Calculated properties

Formula	Symmetry	Method	Remark	Result
Ti₂CaBaO₆	Pm, #6	rigid-ion Morse (force field)	doubtful	volume of the unit cell 121.1 Å³; number of formula units Z 1
CdIn₂CaCl₆	R3, #146	PET-OMAD-S (machine-learned potential)	-	volume of the unit cell (hexagonal axes, 30 atoms) 835.6 Å³; volume per atom 27.85 Å³
InB₃N₃P	Pmm2, #25	PET-OMat-S+D3(BJ) (machine-learned potential)	-	volume of the unit cell (Z = 1) 100.8 Å³
ZnNi₂Ti	P4/mmm, #123	PET-OMat-S (machine-learned potential)	-	volume of the unit cell (Z = 1) 51.23 Å³; volume per atom 12.81 Å³
Th₄In₂FeCoAs₂O₁₀	P-4m2, #115	r²SCAN	-	volume of the unit cell 329.0 Å³; number of formula units Z 1
Pd₄YLaGe₂	P-6m2, #187	r²SCAN	-	volume of the unit cell 156.4 Å³; number of formula units Z 1; volume per atom 19.55 Å³
NiCs₂As₂	Ibam, #72	r²SCAN	-	volume of the unit cell 693.4 Å³; number of atoms in the cell 20; volume per atom 34.67 Å³
KHPO₃F	P2₁, #4	r²SCAN+rVV10	-	volume of the unit cell (14 atoms) 187.2 Å³; volume per atom 13.37 Å³
ZrHf₂N₂	R-3m, #166	r²SCAN	-	volume of the unit cell (hexagonal axes, Z = 3) 211.1 Å³; volume per atom 14.07 Å³
Sc₂SiTe₅	C2/m, #12	r²SCAN+rVV10	-	volume of the unit cell (Z = 8) 2002 Å³
Na3Li3As2	P3m1	PET-MAD-S 1.6 (machine-learned potential)	-	volume of the unit cell 165.2 Å³; number of formula units Z 1
AlPt	P2/m, #10	r²SCAN	-	volume of the unit cell (2 atoms) 28.84 Å³